Computed values

Y6MgSi2S14 (space group P3, No. 143) was studied in r²SCAN, where its energy above hull equals 0.0 meV/atom, its cohesive energy equals 5.28 eV/atom and its density equals 3.68 g/cm³. When Y6MgSi2S14 (hexagonal, P63) is measured, the density is 3.745 g/cm³ (single crystal, calculated from X-ray cell).
Ba2AuInO4 (space group P4/mmm, No. 123) was studied in r²SCAN, where its energy above hull equals 0.0 meV/atom, its cohesive energy equals 4.76 eV/atom, its density equals 7.32 g/cm³ and its formation energy with spin-orbit coupling equals -2.098 eV/atom.
Within r2SCAN+rVV10, C5H8N4O3 (space group P2_1, No. 4) is found to have an energy above hull of 312 meV/atom, a cohesive energy of 4.51 eV/atom and a density of 1.61 g/cm³.
Within r2SCAN+U, potassium copper phosphate (space group Cmce, No. 64) is found to have an energy above hull of 0.0 meV/atom and a density of 3.21 g/cm³.